Calculated properties

LuAlC [P2$_1$/m]
functional: SG4
unit cell volume (Z = 2): 90.12 Å³
volume per atom: 15.02 Å³

LaBTe$_3$ [R32]
functional: rev-vdW-DF2
unit cell volume (hexagonal axes, Z = 3): 543.1 Å³

Cu$_2$SiO$_3$ [Cmc2$_1$]
functional: rVV10
unit cell volume: 319.0 Å³
number of formula units Z: 4

CdZn$_4$STe$_4$ [Imm2]
functional: r2SCAN+rVV10
unit cell volume: 547.4 Å³
number of formula units Z: 2
volume per atom: 27.37 Å³

Sr$_2$As$_2$O$_3$Se$_2$ [Fdd2]
functional: DFT (r2SCAN)
unit cell volume (72 atoms): 1516 Å³

Ta$_4$Si$_3$O$_{16}$ [I$\bar{4}$3m]
functional: DFT (r2SCAN)
unit cell volume (46 atoms): 528.1 Å³

NaBiHf$_2$O$_6$ [Pc]
functional: DFT (r2SCAN)
unit cell volume: 267.8 Å³
number of formula units Z: 2
volume per atom: 13.39 Å³

CaMg$_2$P$_2$ [P$\bar{3}$m1]
functional: PET-OMat-S (machine-learned potential)
unit cell volume: 108.9 Å³
number of atoms in the cell: 5

Ta$_9$Co$_2$S$_6$ [P$\bar{6}$2m]
functional: revPBE
unit cell volume (17 atoms): 310.3 Å³
volume per atom: 18.25 Å³

Sn2SSe [Pmm2]
functional: DFT-PBE
unit cell volume: 107.3 Å³
number of formula units Z: 1

In$_3$GaSn$_3$ [P$\bar{1}$]
functional: DFT (r2SCAN)
unit cell volume (Z = 2): 362.7 Å³

hexagonal trisodium antimonide
functional: MACE-MPA-0 (machine-learned potential)
unit cell volume (8 atoms): 234.5 Å³
volume per atom: 29.32 Å³